Calculated properties

* cubic Sn24In5Sb5 [F-43m]: DFT-r2SCAN unit cell volume 5520 Å³, number of atoms in the cell 136
* cubic NiP2: rSCAN unit cell volume (Z = 4) 160.4 Å³
* monoclinic ordered In2.5Ga0.5NAs2 [Cm]: DFT-r2SCAN unit-cell volume (24 atoms) 547.5 Å³
* monoclinic Nb2SrO5 [P2/m]: r2SCAN+rVV10 volume of the conventional unit cell (64 atoms) 839.7 Å³
* tetragonal SnRuLa [P4/nmm]: HSE12s volume of the unit cell (Z = 2) 150.7 Å³
* rhombohedral ordered Sr0.5Ca1.5Ag3Ga [R3m]: DFT-r2SCAN cell volume V (hexagonal axes, 36 atoms) 789.8 Å³
* tetragonal Cu2SrO2 [I41/amd]: HSE06+D3 volume of the conventional unit cell (Z = 4) 280.2 Å³
* tetragonal TaAlSr2O6 [P4/mmm]: DFT-PBEsol unit cell volume (10 atoms) 120.1 Å³
* trigonal Ti2Zr2Fe3Li2Na3O15 [P3]: DFT-r2SCAN cell volume (Z = 1) 304.6 Å³
* NbSn2S6 [C2/m]: rev-vdW-DF2 unit-cell volume (18 atoms) 398.8 Å³
* orthorhombic ordered In0.5Al0.5As0.75Sb0.25 [Fmm2]: DFT-r2SCAN cell volume V (32 atoms) 865.6 Å³
* orthorhombic ordered Ta0.5Nb0.5VO5 [Amm2]: DFT-PBEsol volume of the unit cell 432.0 Å³, number of atoms in the cell 28, volume per atom 15.43 Å³
* tetragonal Co4Ni5V [P4/mmm]: PET-OMat-S (machine-learned potential) volume of the unit cell (Z = 1) 112.0 Å³, volume per atom 11.20 Å³
* rutile WO2 [P42/mnm]: SCAN cell volume V (6 atoms) 65.98 Å³
* tetragonal Ta2Se [P4/nmm]: rVV10 unit-cell volume (6 atoms) 118.6 Å³, volume per atom 19.76 Å³
* orthorhombic WNbB2 [Amm2]: MACE-MPA-0 (machine-learned potential) cell volume V (8 atoms) 87.64 Å³
* monoclinic VLiO3 [Cm]: r2SCAN+D3(BJ)-ATM unit cell volume (Z = 2) 149.7 Å³
* PdNiGeSi [Pm]: DFT-PBE volume of the conventional unit cell (Z = 2) 115.0 Å³, volume per atom 14.37 Å³
* rhombohedral Ti4C3N [R-3m]: CHGNet 0.3.0 (machine-learned potential) volume of the conventional unit cell (hexagonal axes) 240.9 Å³, number of formula units Z 3, volume per atom 10.04 Å³
* cubic SnSe2 [Fd-3m]: rVV10 conventional cell volume (Z = 16) 1352 Å³
* monoclinic Sn2CdMgO6 [Pm]: DFT (LDA) conventional cell volume 137.7 Å³, number of formula units Z 1, volume per atom 13.77 Å³
* trigonal Cd2SrP2 [P-3m1]: DFT-r2SCAN unit cell volume (5 atoms) 120.3 Å³
* cubic Ne [Im-3m]: r2SCAN+D3(BJ) (remark: doubtful: two programs disagree under rVV10) volume of the unit cell (2 atoms) 35.35 Å³
* NbOI2Cl [C2]: optB86b-vdW cell volume V (Z = 4) 573.6 Å³
* IrRh5Sn8 [P-1]: DFT-HSE06 volume of the unit cell 277.0 Å³, number of formula units Z 1
* tetragonal Zr2Si2TeS [P4mm]: r2SCAN+rVV10 conventional cell volume 117.4 Å³, number of formula units Z 1
* rhombohedral SrB2MnO6 [R-3]: PBE+U volume of the unit cell (hexagonal axes, 30 atoms) 339.0 Å³
* cubic Cs [Fm-3m]: PET-OMat-S (machine-learned potential) volume of the unit cell 465.5 Å³, number of atoms in the cell 4, volume per atom 116.4 Å³
* B2 AlIr [Pm-3m]: vdW-DF-C09 cell volume (2 atoms) 27.10 Å³
* orthorhombic CrCs2S2 [Ibam]: r2SCAN+rVV10 cell volume V (Z = 4) 635.6 Å³
* hcp Sc: DFT-r2SCAN unit cell volume 49.97 Å³, number of atoms in the cell 2, volume per atom 24.98 Å³
* Ba2ZnTe2F2 [P-4m2]: PBEsol+D3 conventional cell volume (Z = 1) 180.1 Å³